Calculated properties

evGW0 from r2SCAN predicts that Ga4O7Sr in C2/c has a minimum direct band gap (evGW0) of 5.54 eV. evGW0 from r2SCAN gives Ag2GeHgS3Se in Cm a minimum direct band gap (evGW0) of 1.21 eV.